Ag2AlBO4 (space group I-4); r²SCAN; Kurtz–Perry effective second-harmonic generation coefficient d$_{KP}$: 4.23 pm/V; largest nonlinear optical coefficient d with fundamental and second harmonic polarised in the same direction: 5.78 pm/V; Miller δ: 0.133 pm/V
CaMg2SbAs (space group P3m1); r²SCAN; Kurtz–Perry effective second-harmonic generation coefficient d$_{KP}$: 10.6 pm/V; largest nonlinear optical coefficient d with fundamental and second harmonic polarised in the same direction: 13.7 pm/V; Miller δ: 0.026 pm/V